First-principles data

We ran DFT (r2SCAN) on InPtTi₄ (C2/m) and found that its energy above the convex hull is 102 meV/atom, its cohesive energy Ec is 4.92 eV/atom, its electronic density of states at the Fermi level N(EF) is 0.66 per eV per atom, its band-structure Sommerfeld coefficient γ_band is 9.36 mJ/(mol K²), its density is 8.12 g/cc and its heat of formation with spin-orbit effects included is -0.448 eV/atom.
We ran r2SCAN+rVV10 on PtPdTe₃ (R-3) and found that its energy above the convex hull is 98 meV/atom, its cohesive energy Ec is 3.92 eV/atom, its electronic density of states at the Fermi level N(EF) is 0.43 per eV per atom, its band-structure Sommerfeld coefficient γ_band is 5.00 mJ/(mol K²), its density is 9.21 g/cc and its heat of formation with spin-orbit effects included is -0.290 eV/atom.
We ran DFT (r2SCAN) on MnAsSe (Pmn2₁) and found that its energy above the convex hull is 168 meV/atom, its cohesive energy Ec is 3.33 eV/atom, its electronic density of states at the Fermi level N(EF) is 0.32 per eV per atom, its band-structure Sommerfeld coefficient γ_band is 2.25 mJ/(mol K²) and its density is 5.63 g/cc.
We ran DFT (r2SCAN) on ordered Hf₀.₂Ti₀.₈Ru (P4/mmm) and found that its energy above the convex hull is 20 meV/atom, its cohesive energy Ec is 6.48 eV/atom, its electronic density of states at the Fermi level N(EF) is 0.22 per eV per atom, its band-structure Sommerfeld coefficient γ_band is 1.04 mJ/(mol K²), its density is 9.75 g/cc and its heat of formation with spin-orbit effects included is -0.825 eV/atom.
We ran r2SCAN+rVV10 on Al₂Sr₃Sb₄ (C2/m) and found that its energy above the convex hull is 51 meV/atom, its cohesive energy Ec is 3.57 eV/atom, its electronic density of states at the Fermi level N(EF) is 0.03 per eV per atom, its band-structure Sommerfeld coefficient γ_band is 0.72 mJ/(mol K²), its density is 4.73 g/cc and its heat of formation with spin-orbit effects included is -0.842 eV/atom.
When GaNi₃Ti₄ (R-3m) is calculated with DFT (r2SCAN), the energy above the convex hull is 70 meV/atom, the cohesive energy Ec is 4.82 eV/atom, the electronic density of states at the Fermi level N(EF) is 1.09 per eV per atom, the band-structure Sommerfeld coefficient γ_band is 20.56 mJ/(mol K²) and the density is 6.49 g/cc.
We ran DFT (r2SCAN) on Pd₃MgP₂ (C2/m) and found that its energy above the convex hull is 79 meV/atom, its cohesive energy Ec is 4.01 eV/atom, its electronic density of states at the Fermi level N(EF) is 0.28 per eV per atom, its band-structure Sommerfeld coefficient γ_band is 3.90 mJ/(mol K²) and its density is 7.13 g/cc.
When BiLa₅S₄ (C2/m) is calculated with r2SCAN+rVV10, the energy above the convex hull is 59 meV/atom, the cohesive energy Ec is 5.77 eV/atom, the electronic density of states at the Fermi level N(EF) is 0.53 per eV per atom, the band-structure Sommerfeld coefficient γ_band is 12.5 mJ/(mol K²), the density is 6.27 g/cc and the heat of formation with spin-orbit effects included is -2.174 eV/atom.
When Ti₁₃Ge₃ (Pmm2) is calculated with DFT (r2SCAN), the energy above the convex hull is 74 meV/atom, the cohesive energy Ec is 4.84 eV/atom, the electronic density of states at the Fermi level N(EF) is 0.80 per eV per atom, the band-structure Sommerfeld coefficient γ_band is 30.2 mJ/(mol K²) and the density is 5.32 g/cc.
When Pt12AgIn3 (P4/mmm) is calculated with DFT (r2SCAN), the energy above the convex hull is 22 meV/atom, the cohesive energy Ec is 5.20 eV/atom, the electronic density of states at the Fermi level N(EF) is 0.94 per eV per atom, the band-structure Sommerfeld coefficient γ_band is 35.5 mJ/(mol K²), the density is 18.06 g/cc and the heat of formation with spin-orbit effects included is -0.285 eV/atom.
When Ir₄Rh₃Cr₂ (C2/m) is calculated with DFT (r2SCAN), the energy above the convex hull is 50 meV/atom, the cohesive energy Ec is 5.90 eV/atom, the electronic density of states at the Fermi level N(EF) is 0.91 per eV per atom, the band-structure Sommerfeld coefficient γ_band is 19.35 mJ/(mol K²), the density is 15.86 g/cc and the heat of formation with spin-orbit effects included is -0.151 eV/atom.
When MoNb₂Ta (P4/mmm) is calculated with DFT (r2SCAN), the energy above the convex hull is 31 meV/atom, the cohesive energy Ec is 6.68 eV/atom, the electronic density of states at the Fermi level N(EF) is 1.05 per eV per atom, the band-structure Sommerfeld coefficient γ_band is 9.88 mJ/(mol K²), the density is 11.09 g/cc and the heat of formation with spin-orbit effects included is -0.072 eV/atom.